Calculated properties

Pt9AgIn2 in P4/mmm, No. 123 by r2SCAN → ρ × λ (worst axis) 10.5 ×10⁻¹⁶ Ω m²
BaLa3(BO3)4 in R32 by r2SCAN → ρ × λ (worst axis) 72.5 ×10⁻¹⁶ Ω m², transport spin polarisation -99 %
MnAu6Sn in P4/mmm, No. 123 by r2SCAN → ρ × λ (worst axis) 15.5 ×10⁻¹⁶ Ω m²
Ru2CoNiAl4 in Immm, No. 71 by SevenNet-0 (machine-learned potential) → v_t (polycrystal) 2.619 km s⁻¹, Debye temperature from elastic wave velocities 375.8 K
CuZn2AlS4 in I-42m, No. 121, Ni dopant on a Zn site (Ni_{Zn}) by r2SCAN with HSE06 band edges → (0/+) level relative to the valence band maximum 0.52 eV, (0/+) level's depth below the conduction band minimum 2.56 eV, (−/0) level relative to the valence band maximum 1.92 eV, (−/0) level's depth below the conduction band minimum 1.16 eV
In4Al2NSbAs4 in Pm, No. 6, under uniaxial strain of +1.5% in the [100] direction by PET-MAD-S 1.6 (machine-learned potential) → lowest Γ-point phonon frequency excluding acoustic modes (imaginary reported as negative) 33.59 cm^-1
Zr3Si2 in P4/mbm, No. 127 by r2SCAN → volume per atom 18.7 A^3/atom
Cs3VTe4 in Pnma, No. 62 by HSE06 → computed smallest direct band-gap energy E_g,dir 1.73 eV, computed E_g (with SOC) 1.66 eV